Within r2SCAN+U, VFeO4 in #2 is found to have a unit cell volume of 119.9 Å³ and a number of formula units Z of 2.